Calculated properties

Q: What does r2SCAN give for hexagonal tantalum monocarbide (TaC) [P63/mmc, no. 194]?
A: The ρ_calc is 14.45 g/cm3, the energy above the convex hull of competing phases is 114 meV atom⁻¹, the E_coh is 8.36 eV atom⁻¹ and the DOS at the Fermi level is 0.30 per eV per atom.
As measured, TaC (Fm-3m) has a density of 14.4 g/cm³ (X-ray). As measured, TaC (NaCl type, Fm-3m) has a cohesive energy of 8.49 eV per atom.

Task: estimate the r2SCAN result for orthorhombic CoNiKSe2 [C222, no. 21].
Answer: ρ_calc 5.02 g/cm3, energy above the convex hull of competing phases 28 meV atom⁻¹ and DOS at the Fermi level 0.12 per eV per atom